First-principles data

1. (In2O3)0.538(GeO2)0.462 glass: r2SCAN+rVV10 (remark: a learned potential made the glass) density 6.25 g/cm³
2. Sb2SiS5 (C2/c): r2SCAN+rVV10 density 3.45 g/cm³, energy above competing phases 30 meV/atom, cohesive energy 3.68 eV/atom
3. (In2O3)0.25(SnO2)0.287(ZnO)0.287(WO3)0.175 glass: r2SCAN+rVV10 (remark: a learned potential made the glass) density 6.54 g/cm³
4. (In2O3)0.695(ZnO)0.203(WO3)0.102 glass: r2SCAN+rVV10 (remark: a learned potential made the glass) density 6.84 g/cm³
5. Mo2TiZr2HfO12 (#1): DFT (PBEsol) density 6.808 g/cm³, mean distance to the nearest neighbour 2.029 Å, lattice constant a 5.179 Å, lattice constant b 5.180 Å, lattice constant c 7.801 Å, mean distance from Ti to its 7 nearest neighbours 2.082 Å
6. K2CsAs (#225): DFT (r2SCAN) density 3.36 g/cm³, energy above competing phases 10 meV/atom, cohesive energy 1.76 eV/atom
7. Ag2TeF6 (#136): r2SCAN+rVV10 density 5.03 g/cm³, energy above competing phases 114 meV/atom, cohesive energy 3.27 eV/atom
8. (HfO2)0.6(Al2O3)0.25(ZrO2)0.15 glass: r2SCAN+rVV10 (remark: a learned potential made the glass) density 7.00 g/cm³
9. uranium diantimonide (USb2) (#62): DFT (PBEsol) density 10.25 g/cm³, mean distance to the nearest neighbour 3.041 Å, lattice constant a 7.418 Å, lattice constant b 4.166 Å, lattice constant c 10.10 Å, mean distance from the Sb site to its first shell of neighbours 3.143 Å [experimental value: USb2 (tetragonal, P4/nmm): density 10.04 g/cm³]
10. (MgO)0.63(SiO2)0.37 glass: a learned potential density 2.755 g/cm³, number density 82.561 atoms/nm³, mean coordination of the cations 4.545
11. Ir2RhCo (#99): DFT (r2SCAN) density 17.01 g/cm³, cohesive energy 6.05 eV/atom, states at Fermi level 0.89 per eV per atom
12. Pd18Ta2Cd3Li (#107): DFT (r2SCAN) density 11.72 g/cm³, mean distance to the nearest neighbour 2.749 Å, lattice constant a 5.573 Å, lattice constant c 23.91 Å, mean distance from the Li site to its 12 nearest neighbours 2.804 Å
13. Ga4C3 (#166): DFT (r2SCAN) density 6.06 g/cm³, cohesive energy 4.42 eV/atom
14. GaLiSiSe4 (#82): r2SCAN+rVV10 density 4.22 g/cm³, energy above competing phases 1 meV/atom, cohesive energy 3.71 eV/atom
15. AgCs3Se2 (#167): r2SCAN+rVV10 density 4.21 g/cm³, energy above competing phases -11 meV/atom, cohesive energy 2.88 eV/atom
16. wolframite-type manganese(II) molybdate: DFT (r2SCAN) density 5.284 g/cm³, mean distance to the nearest neighbour 1.873 Å, lattice constant a 4.757 Å, lattice constant b 5.731 Å, lattice constant c 4.954 Å, β of the conventional cell 90.58 ° [experimental value: MnMoO4 (α, C2/m): density 4.05 g/cm³ (297 K, pycnometry)]